Task: estimate the DFT-r2SCAN result for Ti0.63Hf0.37O2 glass (remark: a learned potential made the glass).
Answer: static dielectric constant 24.501

Q: What does DFT-PBEsol give for aluminum nitride (AlN) in R3m (uniaxial [0001] strain of +0.8%)?
A: The lowest optical phonon frequency at Γ (imaginary shown as negative) is 135.6 cm-1, the lattice thermal conductivity at room temperature, averaged over x, y and z is 201.1 W/(m K), the κL (⊥ c, 300 K) is 223.9 W/(m K) and the lattice thermal conductivity (κxx + κyy + κzz)/3 at room temperature with one isotope per element is 201.3 W/(m K).
Experiment gives unstrained AlN (P63mc) a thermal conductivity of 260 W/(m K) (ceramic, >99.8% purity) and a thermal conductivity of 285 W/(m K) (300 K).

Q: What does RPA+ on HSE06's orbitals give for Ge migration by the interstitial mechanism in ZrO2 (monoclinic, charge +4) (remark: this method missed its lab check)?
A: The activation energy for migration in the (1 0 0) plane is 2.75 eV.

Q: What does r²SCAN+SOC give for Rb4Au2SbP in Amm2?
A: The spin splitting of the valence band is 0.00 meV, the conduction-band spin splitting is 17 meV and the coefficient α of the linear-in-k spin splitting in the conduction band is 0.43 eV Å.